## Y3Pd2Zn4 (C2/m, No. 12)
PET-OMAD-S (machine-learned potential) results
unit-cell volume: 342.7 Å³
number of atoms in the cell: 18